Computed values

Mg₄TeSeCl₄ in C2/m; rev-vdW-DF2; unit-cell volume: 461.5 Å³; number of atoms in the cell: 20; volume per atom: 23.08 Å³
WMoRh₂ in Cmmm; OFR2; conventional cell volume: 115.4 Å³; number of atoms in the cell: 8
MnGeN₂ in P6₃/mmc; HISS; unit cell volume: 83.73 Å³; number of atoms in the cell: 8; volume per atom: 10.47 Å³
CsKSe in P4₂/mmc; HSE06 hybrid DFT; cell volume: 270.0 Å³; number of atoms in the cell: 6; volume per atom: 45.01 Å³
chalcopyrite ZnGeAs₂; r2SCAN meta-GGA; cell volume (Z = 4): 360.5 Å³
InGaP2 in Pmn21; GFN1-xTB (tight binding); cell volume V: 192.2 Å³; number of formula units Z: 2; volume per atom: 24.02 Å³
Y₃MoN₅ in P6₃mc; r2SCAN meta-GGA; unit cell volume: 272.5 Å³; number of atoms in the cell: 18
B₂PN in P4̄m2; PET-MAD-S 1.6 (machine-learned potential); cell volume (4 atoms): 35.17 Å³
PdRuF₆ in R3̄; r2SCAN+rVV10; volume of the unit cell (hexagonal axes): 303.6 Å³; number of formula units Z: 3; volume per atom: 12.65 Å³
Sb in Cmmm; PET-MAD-S 1.6 (machine-learned potential); unit cell volume (2 atoms): 58.57 Å³; volume per atom: 29.29 Å³
WNi2Pt4Cu5 in Cm; r2SCAN meta-GGA; unit-cell volume: 313.6 Å³; number of formula units Z: 2; volume per atom: 13.07 Å³
LiSiP₃ in P4̄2₁m; HSE06 hybrid DFT; unit cell volume (10 atoms): 188.7 Å³
In₃GaN₄ in P6₃mc; GFN1-xTB (tight binding); unit cell volume: 257.2 Å³; number of formula units Z: 2
MgHfTa2O8 in C2/c; HSE06 hybrid DFT; unit cell volume (Z = 4): 552.5 Å³
Sr₂MgAl in P4/mmm; r2SCAN meta-GGA; unit cell volume: 134.7 Å³; number of atoms in the cell: 4; volume per atom: 33.68 Å³
CrFeNi₂ in P4/mmm; r2SCAN meta-GGA; volume of the unit cell: 45.56 Å³; number of atoms in the cell: 4
BaCa₂S₃ in P3̄m1; PET-OMat-S (machine-learned potential); unit-cell volume (6 atoms): 159.3 Å³
Li₂LuScO₄ in P2/c; r2SCAN meta-GGA; cell volume V (16 atoms): 173.3 Å³
ScCuSn in P6₃mc; HSE06 hybrid DFT; unit cell volume (Z = 2): 115.2 Å³
NiAs-type MnTe; DFT (PBE); cell volume (4 atoms): 94.26 Å³
MgMnFeTaO₆ in R3; r2SCAN+U; cell volume (hexagonal axes, Z = 3): 326.4 Å³; volume per atom: 10.88 Å³
Sc₃InSi₄O₁₄ in R3̄m; r2SCAN meta-GGA; conventional cell volume (hexagonal axes, 66 atoms): 611.0 Å³; volume per atom: 9.258 Å³
Li2Cr3VO8 in R-3m; r2SCAN+U; conventional cell volume (hexagonal axes, 42 atoms): 419.2 Å³
Pb₂TeS in R3̄m; r2SCAN+rVV10; volume of the unit cell (hexagonal axes, 12 atoms): 359.5 Å³